DFT results

[r2SCAN meta-GGA] MnAuAl [P63/mmc]: C11 = 229 GPa, C12 = 112 GPa, C13 = 61.4 GPa, C33 = 178 GPa, C44 = 45.2 GPa
[r2SCAN meta-GGA] Ni3VSe3S [No. 160]: C11 = 79.4 GPa, C12 = 33.0 GPa, C13 = 31.1 GPa, C33 = 66.4 GPa, C44 = 27.5 GPa, C14 = 7.8 GPa
[r2SCAN meta-GGA] RhPd2In3 [No. 123]: C13 = 135 GPa, C33 = 163 GPa, C44 = 66.3 GPa, C66 = 63.0 GPa
[r2SCAN meta-GGA] HfPd6In5 [No. 65]: C44 = 52.3 GPa, C55 = 58.6 GPa, C66 = 17.7 GPa
[r²SCAN+rVV10] K2ZrS4 [No. 61]: C44 = 11.1 GPa, C55 = 12.8 GPa, C66 = 16.4 GPa
[r2SCAN meta-GGA] NiPdSn4 [No. 123]: C11 = 129 GPa, C12 = 74.0 GPa, C13 = 70.8 GPa, C33 = 137 GPa, C44 = 27.5 GPa, C66 = 34.9 GPa
[r2SCAN meta-GGA] Ti3ZnGa2 [No. 123]: C11 = 221 GPa, C12 = 53.5 GPa, C13 = 92.9 GPa, C33 = 176 GPa, C44 = 112 GPa, C66 = 47.8 GPa
[r²SCAN+rVV10] C15H15Cl5Cu5N3S3 [No. 8]: C46 = -8.1 GPa
[r2SCAN meta-GGA] La3O2F5 [No. 62]: C44 = 23.4 GPa, C55 = 43.7 GPa, C66 = 36.0 GPa
[r2SCAN meta-GGA] SrB4S7 [Pmn21]: C11 = 126 GPa, C12 = 40.9 GPa, C13 = 32.2 GPa, C22 = 157 GPa, C23 = 21.5 GPa, C33 = 167 GPa
[r2SCAN meta-GGA] CaMgSi [No. 62]: C44 = 53.3 GPa, C55 = 41.7 GPa, C66 = 45.4 GPa
[r2SCAN meta-GGA] ErPdGa [No. 62]: C11 = 133 GPa, C12 = 72.7 GPa, C13 = 88.6 GPa, C22 = 182 GPa, C23 = 97.3 GPa, C33 = 163 GPa
[r2SCAN meta-GGA] BaMg2P2 [No. 139]: C11 = 118 GPa, C12 = 10.9 GPa, C13 = 24.6 GPa, C33 = 80.1 GPa, C44 = 12.9 GPa, C66 = 36.3 GPa
[r²SCAN+rVV10] Y6Sb2AsSe3 [No. 12]: C44 = 80.5 GPa, C55 = 38.3 GPa, C66 = 35.9 GPa, C15 = 17.5 GPa, C25 = -10.1 GPa, C35 = -8.2 GPa
[r2SCAN meta-GGA] Ti3CBi [No. 63]: C44 = 74.2 GPa, C55 = 80.6 GPa, C66 = 78.8 GPa
[r2SCAN meta-GGA] Ca3Cu2Ga9 [Immm]: C11 = 140 GPa, C12 = 52.3 GPa, C13 = 29.3 GPa, C33 = 133 GPa
[r²SCAN+U] Ce2SeF4 [No. 166]: C11 = 185 GPa, C12 = 96.9 GPa, C13 = 46.2 GPa, C33 = 170 GPa, C44 = 36.7 GPa, C14 = 8.5 GPa
[r2SCAN meta-GGA] YAgZn [No. 194]: C11 = 136 GPa, C12 = 74.7 GPa, C13 = 52.2 GPa, C33 = 65.3 GPa, C44 = 14.1 GPa
[r2SCAN meta-GGA] CuPN2 [I-42d]: C11 = 315 GPa, C12 = 151 GPa, C13 = 179 GPa, C33 = 356 GPa, C44 = 135 GPa, C66 = 128 GPa
[r2SCAN meta-GGA] Ca2HfSnO6 [P21/c]: C46 = 2.0 GPa
[r2SCAN meta-GGA] LaZnAl3 [No. 119]: C11 = 122 GPa, C13 = 54.5 GPa, C33 = 135 GPa, C66 = 48.2 GPa
[r2SCAN meta-GGA] NiRuAs4 [P2/m]: C11 = 248 GPa, C12 = 137 GPa, C13 = 64.7 GPa, C22 = 139 GPa, C23 = 79.0 GPa, C33 = 309 GPa
[r²SCAN+rVV10] CoAuTe4 [No. 10]: C46 = 11.2 GPa
[r2SCAN meta-GGA] TiWAs2 [Imm2]: C11 = 297 GPa, C12 = 148 GPa, C13 = 114 GPa, C22 = 282 GPa, C23 = 107 GPa, C33 = 237 GPa
[r²SCAN+rVV10] C8H8Br2N2O3 [No. 9]: C11 = 22.3 GPa, C12 = 12.6 GPa, C13 = 9.0 GPa, C22 = 35.7 GPa, C23 = 10.5 GPa, C33 = 19.3 GPa
[r2SCAN meta-GGA] CaLa2GeO6 [No. 148]: C15 = -19.7 GPa
[r2SCAN meta-GGA] BaRhIrO6 [No. 149]: C11 = 207 GPa, C12 = 130 GPa, C13 = 50.8 GPa, C33 = 93.8 GPa, C44 = 30.0 GPa, C15 = -14.1 GPa
[r2SCAN meta-GGA] Ni4CuSn [No. 12]: C46 = -4.1 GPa
[r²SCAN+rVV10] Cu(C4H4N2)(SCN) [P21]: C11 = 26.9 GPa, C12 = 8.3 GPa, C13 = 15.8 GPa, C22 = 60.3 GPa, C23 = 13.8 GPa, C33 = 32.5 GPa
[r²SCAN+rVV10 and r²SCAN] BaAg2SnSe4 [No. 23]: C11 = 87.0 GPa, C12 = 38.8 GPa, C13 = 27.6 GPa, C22 = 46.8 GPa, C23 = 23.0 GPa, C33 = 46.3 GPa
[r²SCAN+rVV10 and r²SCAN] CuAlP2S6 [No. 146]: C11 = 145 GPa, C12 = 41.0 GPa, C13 = 4.3 GPa, C33 = 36.1 GPa, C44 = 7.3 GPa, C14 = -0.9 GPa
[r²SCAN+U] Sr2CoWO6 [No. 2]: C44 = 36.1 GPa, C55 = 52.1 GPa, C66 = 69.5 GPa, C14 = 16.4 GPa, C15 = -3.5 GPa, C16 = -15.2 GPa